Computed values

- SnSiO4 [Cmmm]: GGA-PBEsol lowest optical-branch frequency at the BZ center (negative for an imaginary mode) 135.0 cm^-1, mean clamped-ion dielectric constant 4.080, directionally averaged long-wavelength refractive index 2.020
- tetragonal GaSbSe4 [P-42c]: rVV10 lowest optical-branch frequency at the BZ center (negative for an imaginary mode) 31.98 cm^-1
- cubic Hf2IrCu [Fm-3m]: r²SCAN lowest optical-branch frequency at the BZ center (negative for an imaginary mode) 68.23 cm^-1
- hexagonal LaZnP [P6_3/mmc]: GGA-PBEsol lowest optical-branch frequency at the BZ center (negative for an imaginary mode) 76.54 cm^-1
- tetragonal Fe6InSi [P4/mmm]: PET-OMat-S (machine-learned potential) lowest optical-branch frequency at the BZ center (negative for an imaginary mode) 83.82 cm^-1
- trigonal barium disilicide [P-3m1]: r²SCAN lowest optical-branch frequency at the BZ center (negative for an imaginary mode) 138.6 cm^-1
- GaAl3N2As2 [Cm]: MACE-MPA-0 (machine-learned potential) (remark: doubtful: it relaxed to a cell whose proportions differ from the given one's by over 8%) lowest optical-branch frequency at the BZ center (negative for an imaginary mode) 67.17 cm^-1
- rhombohedral NaFeO3 [R-3]: r²SCAN lowest optical-branch frequency at the BZ center (negative for an imaginary mode) 191.9 cm^-1
- tetragonal Ag4Cl3Br [I-42m]: GGA-PBEsol lowest optical-branch frequency at the BZ center (negative for an imaginary mode) 15.78 cm^-1
- Ti2Ni3 [C2/m]: GGA-PBEsol lowest optical-branch frequency at the BZ center (negative for an imaginary mode) 155.2 cm^-1
- orthorhombic La2PtAgZn4 [Amm2]: SevenNet-l3i5 (machine-learned potential) lowest optical-branch frequency at the BZ center (negative for an imaginary mode) 39.70 cm^-1
- L10 VIr, [110]–[001] shear strain: +3.6%: MACE-MPA-0 (machine-learned potential) lowest optical-branch frequency at the BZ center (negative for an imaginary mode) 102.2 cm^-1
- Ga4Te3Se3 [P1], at 2 GPa: r²SCAN lowest optical-branch frequency at the BZ center (negative for an imaginary mode) 46.34 cm^-1, mean clamped-ion dielectric constant 8.329, directionally averaged long-wavelength refractive index 2.886
- rhombohedral TaBS [R-3m], in the TaBSe lattice: rVV10 lowest optical-branch frequency at the BZ center (negative for an imaginary mode) 100.7 cm^-1
- tetragonal MgBeGe2P4 [I-4], under biaxial strain of -3.6% in the (001) plane, other dimensions fixed: GGA-PBEsol lowest optical-branch frequency at the BZ center (negative for an imaginary mode) 90.12 cm^-1
- tetragonal Rh2PdZn3 [P4/mmm], at 8 GPa: r²SCAN lowest optical-branch frequency at the BZ center (negative for an imaginary mode) 114.1 cm^-1
- trigonal HfZrSe2Te2 [P3m1]: optB88-vdW lowest optical-branch frequency at the BZ center (negative for an imaginary mode) 10.86 cm^-1
- tetragonal vanadium disulfide (VS2) [P4_2/mnm]: HSE lowest optical-branch frequency at the BZ center (negative for an imaginary mode) 53.06 cm^-1
- RhAlCu4 [P4/mmm]: GGA-PBEsol lowest optical-branch frequency at the BZ center (negative for an imaginary mode) 131.1 cm^-1
- trigonal RhCu2 [P-3m1]: HISS lowest optical-branch frequency at the BZ center (negative for an imaginary mode) 97.44 cm^-1
- monoclinic Zn2Al [C2/m], in the Au2Al lattice: PET-OMAD-S (machine-learned potential) lowest optical-branch frequency at the BZ center (negative for an imaginary mode) 58.51 cm^-1
- orthorhombic Rb2CuAuC4 [Pmmm], at 1.5 GPa: HSE lowest optical-branch frequency at the BZ center (negative for an imaginary mode) 27.20 cm^-1
- Ir2Au5 [C2/m]: PET-OMAD-S (machine-learned potential) lowest optical-branch frequency at the BZ center (negative for an imaginary mode) 61.91 cm^-1
- triclinic Cu2HPTe4 [P1]: SevenNet-0 (machine-learned potential) lowest optical-branch frequency at the BZ center (negative for an imaginary mode) 37.96 cm^-1